Simulation summary

According to PBEsol, AlInBSb3 (Pmn21, orthorhombic) has a lowest optical phonon frequency at Γ (imaginary shown as negative) of 33.61 cm⁻¹, a mean linear expansion coefficient α at 300 K of 4.104 ppm/K, a mean Gruneisen parameter ⟨γ⟩ (300 K) of 0.507, an isobaric heat capacity C_p at T = 300 K of 134.52 J/(mol K) and a S_298.15 of 204.60 J/(mol K).